Calculated properties

LaRh₂GaSn (P4/nmm, tetragonal); r2SCAN; energy above the ground-state hull 33 meV per atom; atomisation energy per atom 5.01 eV/atom; density of states at the Fermi energy 0.78 per eV per atom; γ_band 9.15 mJ/(mol K²); density ρ 8.68 g/cm3; formation enthalpy with spin-orbit coupling -0.827 eV/atom
(10-10)-oriented Ni₅Al surface (P-62m, hexagonal), 11.2 Å thick film; PBEsol+DMFT; linear specific heat coefficient γ 56.898 mJ/(mol K²)
KCr₂Te₄ (P2/m, monoclinic); r2SCAN+rVV10; energy above the ground-state hull 13 meV per atom; atomisation energy per atom 3.26 eV/atom; density of states at the Fermi energy 0.22 per eV per atom; γ_band 3.71 mJ/(mol K²); density ρ 4.95 g/cm3; formation enthalpy with spin-orbit coupling -0.622 eV/atom
Ag2SnTeS2 (Cmc21); r2SCAN+rVV10; vibrational entropy S_vib at T = 50 K 63.0 J/(mol K); vibrational entropy S_vib at T = 100 K 123.0 J/(mol K); vibrational entropy S_vib at T = 200 K 206.4 J/(mol K); vibrational entropy S_vib at T = 298 K 261.6 J/(mol K); vibrational entropy S_vib at T = 600 K 363.0 J/(mol K); vibrational entropy S_vib at T = 1000 K 438.6 J/(mol K)
SrCeI4 (C2/c); r2SCAN+U; energy above the ground-state hull 0.0 meV per atom; density of states at the Fermi energy 0.50 per eV per atom; γ_band 7.14 mJ/(mol K²); density ρ 5.08 g/cm3; DOS at the Fermi level (SOC included) 0.49 per eV per atom
PdPt3Cu6 (P21/m); r2SCAN; energy above the ground-state hull 18 meV per atom; atomisation energy per atom 4.59 eV/atom; density of states at the Fermi energy 0.43 per eV per atom; γ_band 10.2 mJ/(mol K²); density ρ 13.63 g/cm3; formation enthalpy with spin-orbit coupling -0.134 eV/atom
Zr₆Ru₅Pd (Immm, orthorhombic); PBEsol+DMFT; linear specific heat coefficient γ 21.58 mJ/(mol K²)
NiZn₂Al₆ (P-62m, hexagonal); r2SCAN; energy above the ground-state hull 52 meV per atom; atomisation energy per atom 3.37 eV/atom; density of states at the Fermi energy 0.25 per eV per atom; γ_band 5.40 mJ/(mol K²); density ρ 4.32 g/cm3
InB₄N₅ (Imm2, orthorhombic); PET-OMAD-S (machine-learned potential); wavenumber of the lowest-lying optical phonon at the Brillouin zone centre (negative if imaginary) 163.3 1/cm; directionally averaged linear coefficient of thermal expansion (CTE) at 300 K 2.792 ppm/°C; heat-capacity-weighted average of the mode Grüneisen parameters at 300 K 0.930; Cp(300 K) 117.6 J/(mol K); entropy S at T = 298.15 K 75.59 J/(mol K)
3R-NbSe₂; PBEsol+DMFT; linear specific heat coefficient γ 7.857 mJ/(mol K²) [measured: NbSe2 (2H, P63/mmc): Sommerfeld coefficient 18.51 mJ/(mol K²)]
Bi₄Ge₃O₁₂ (I-43d, cubic); r2SCAN; heat capacity Cv at 50 K 93 J/(mol K); heat capacity Cv at 100 K 192 J/(mol K); heat capacity Cv at 200 K 308 J/(mol K); heat capacity Cv at 298 K 369 J/(mol K); heat capacity Cv at 600 K 439 J/(mol K); heat capacity Cv at 1000 K 460 J/(mol K) [measured: heat capacity 374 J/(mol K) (eulytine, single crystal, 300 K)]
W₂N₃ (Cm, monoclinic); r2SCAN; energy above the ground-state hull 0.0 meV per atom; atomisation energy per atom 6.62 eV/atom; density of states at the Fermi energy 0.02 per eV per atom; γ_band 0.30 mJ/(mol K²); density ρ 12.52 g/cm3; formation enthalpy with spin-orbit coupling -0.536 eV/atom
GdBiO₃ (R-3, rhombohedral); r2SCAN; heat capacity Cv at 50 K 27.5 J/(mol K); heat capacity Cv at 100 K 57.5 J/(mol K); heat capacity Cv at 200 K 92.0 J/(mol K); heat capacity Cv at 298 K 107.0 J/(mol K); heat capacity Cv at 600 K 119.5 J/(mol K); heat capacity Cv at 1000 K 123.0 J/(mol K)
Ca₂Au (C2/m, monoclinic); r2SCAN; energy above the ground-state hull 35 meV per atom; atomisation energy per atom 3.14 eV/atom; density of states at the Fermi energy 0.73 per eV per atom; γ_band 5.13 mJ/(mol K²); density ρ 4.96 g/cm3; formation enthalpy with spin-orbit coupling -0.622 eV/atom
CuICl2 (P-1); r2SCAN+rVV10; energy above the ground-state hull 34 meV per atom; atomisation energy per atom 2.62 eV/atom; density of states at the Fermi energy 0.018 per eV per atom; γ_band 0.16 mJ/(mol K²); density ρ 3.99 g/cm3; formation enthalpy with spin-orbit coupling -0.572 eV/atom
Mg₄Au₂Ga₅ (P2/m, monoclinic); r2SCAN; energy above the ground-state hull 54 meV per atom; atomisation energy per atom 2.80 eV/atom; density of states at the Fermi energy 0.30 per eV per atom; γ_band 7.8 mJ/(mol K²); density ρ 6.93 g/cm3; formation enthalpy with spin-orbit coupling -0.271 eV/atom